First-principles data

Crystal & Space group & System & Functional & r²SCAN ΔE_ads(C) [eV] & CH3 adsorption energy using the regularized-restored SCAN (r²SCAN) functional [eV] & ΔE(C*) − ΔE(CH3*) computed with r2SCAN [eV] \\
\hline
orthorhombic MnCoSi & Pnma & (101) surface & r²SCAN & 2.164 & 0.03 & 2.14 \\